With r2SCAN+rVV10 with HSE06 band edges, we obtain for Sc on Mo's site in 2H-MoS2 (space group P63/mmc) (in the growth that favours it most) (remark: further charges may be stable) a formation energy with Fermi level at valence band top (charge +1) of 3.31 eV, a formation energy with Fermi level at valence band top (charge 0) of 2.80 eV, a formation energy with Fermi level at valence band top (charge -1) of 2.97 eV and a formation energy with Fermi level at valence band top (charge -2) of 3.90 eV.
Calculations on Pr incorporated on the Cd sublattice in BeCd₃Te₄ (space group P4̄3m) (growth conditions giving the lowest defect formation energy) with r2SCAN+rVV10 with HSE06 band edges yield a formation energy with Fermi level at valence band top (charge +1) of 0.59 eV, a formation energy with Fermi level at valence band top (charge -1) of 4.27 eV, a formation energy with Fermi level at valence band top (charge -2) of 6.83 eV and a formation energy with Fermi level at valence band top (charge -3) of 8.93 eV.
Calculations on N incorporated on the O sublattice in La₄Si₂O₇Se₃ (space group I4₁/amd) (Wyckoff 8e, fractional coordinates (0, 0.25, 0.14), defect formation energy minimized over allowed chemical potentials) with r2SCAN with HSE06 band edges yield a formation energy with Fermi level at valence band top (charge -1) of 1.88 eV.
Calculations on antisite Si on the Zn sublattice in petedunnite (ZnCaSi₂O₆) (growth conditions giving the lowest defect formation energy) with r2SCAN with HSE06 band edges (remark: further charges may be stable) yield a formation energy with Fermi level at valence band top (charge +2) of -4.81 eV, a formation energy with Fermi level at valence band top (charge +1) of 0.51 eV and a formation energy with Fermi level at valence band top (charge 0) of 5.27 eV.
With r2SCAN with HSE06 band edges, we obtain for Al incorporated on the Zn sublattice in PdZnLa₂O₆ (space group P2₁/c) (chemical potential limit: equilibrium with host decomposition phases) (remark: further charges may be stable) a formation energy with Fermi level at valence band top (charge +1) of -1.05 eV.
With r2SCAN+rVV10 with HSE06 band edges, we obtain for P incorporated on the S sublattice in orthorhombic PdS₂ (growth conditions giving the lowest defect formation energy) a formation energy with Fermi level at valence band top (charge 0) of 1.33 eV and a formation energy with Fermi level at valence band top (charge -1) of 1.39 eV.
Calculations on the S self-interstitial in Ag₄P₂S₇ (space group C2/c) (growth conditions giving the lowest defect formation energy) with r2SCAN with HSE06 band edges yield a formation energy with Fermi level at valence band top (charge +2) of 1.37 eV, a formation energy with Fermi level at valence band top (charge +1) of 0.51 eV, a formation energy with Fermi level at valence band top (charge 0) of 1.02 eV, a formation energy with Fermi level at valence band top (charge -1) of 3.21 eV and a formation energy with Fermi level at valence band top (charge -2) of 4.98 eV.
Calculations on Pm on Cd's site in BeCdGe2P4 (space group I-4) (in the growth that favours it most) with r2SCAN with HSE06 band edges yield a formation energy with Fermi level at valence band top (charge +1) of 1.72 eV, a formation energy with Fermi level at valence band top (charge 0) of 3.22 eV, a formation energy with Fermi level at valence band top (charge -1) of 4.25 eV and a formation energy with Fermi level at valence band top (charge -2) of 6.45 eV.